| Crystal | Theory | Net magnetic moment [μB/formula unit] |
|---|---|---|
| alpha-copper gallium oxide | GGA-PBE | 0.00 |